DFT results

- orthorhombic tantalum iridium boride TaIr2B4 [Immm, no. 71]: PBEsol conventional cell volume 134.6 Å³, number of formula units Z 2, volume per atom 9.611 Å³
- Be2Ge [Fm-3m]: LDA conventional cell volume 148.8 Å³, number of atoms in the cell 12
- hexagonal intermetallic ScNiGa [P-62m, no. 189]: PET-OMat-S (machine-learned potential) volume of the conventional unit cell (9 atoms) 140.7 Å³, volume per atom 15.64 Å³
- proustite silver thioarsenite: vdW-DF-cx unit cell volume (hexagonal axes) 858.8 Å³, number of atoms in the cell 42
- tetragonal yttrium scandium gallium carbide Y2ScGaC [P4/mmm, no. 123]: PET-OMAD-S (machine-learned potential) conventional cell volume (5 atoms) 103.0 Å³, volume per atom 20.61 Å³
- rhombohedral Au6TeSe6 [R-3m, no. 166]: SevenNet-l3i5 (machine-learned potential) unit cell volume (hexagonal axes) 952.8 Å³, number of formula units Z 3, volume per atom 24.43 Å³
- monoclinic LaTaO4 (lanthanum tantalate) [P21/c, no. 14]: r2SCAN volume of the conventional unit cell 169.1 Å³, number of atoms in the cell 12
- tetragonal vanadium cobalt nickel germanide V2CoNiGe2 [P-4m2, no. 115]: PBE cell volume 85.37 Å³, number of formula units Z 1, volume per atom 14.23 Å³